Computed values

According to OFR2, hexagonal Mg5In (P-62m, no. 189) has a unit cell volume of 131.0 Å³ and a number of formula units Z of 1. According to MACE-MPA-0+D3(BJ) (machine-learned potential), orthorhombic Ta2O5 (Cmmm, no. 65) has a unit cell volume of 196.7 Å³ and a number of atoms in the cell of 14. According to optB86b-vdW, monoclinic Al3PS3 (Cm, no. 8) has a unit cell volume (Z = 2) of 291.2 Å³. At the PBEsol level, tetragonal CaYSe2F (P4/nmm, no. 129) shows a unit cell volume of 220.9 Å³ and a number of atoms in the cell of 10. At the r2SCAN level, defect chalcopyrite ZnGa2Se4 shows a unit cell volume (Z = 2) of 338.7 Å³. At the SevenNet-0 (machine-learned potential) level, CsNa2H2F (Immm) (remark: doubtful: it relaxed to a cell whose proportions differ from the given one's by over 8%) shows a unit cell volume of 229.7 Å³ and a number of atoms in the cell of 12. According to PBEsol, trigonal Mg3Li2Au (P-3m1, no. 164) has a unit cell volume of 107.2 Å³ and a number of atoms in the cell of 6. At the r2SCAN level, tetragonal Y2MgRh3Ge4 (P-4m2, no. 115) shows a unit cell volume (Z = 1) of 182.1 Å³. According to r2SCAN, beta-TaNO (P2_1/c, no. 14) has a unit cell volume (12 atoms) of 128.0 Å³. According to PBEsol, trigonal PbBeZn2S4 (P3m1, no. 156) has a unit cell volume of 164.9 Å³ and a number of atoms in the cell of 8. According to PBEsol, tetragonal Ta5VNi2 (P-4m2, no. 115) has a unit cell volume of 123.2 Å³ and a number of formula units Z of 1. According to r2SCAN, cubic MnAs (Fm-3m, no. 225) has a unit cell volume (8 atoms) of 142.8 Å³.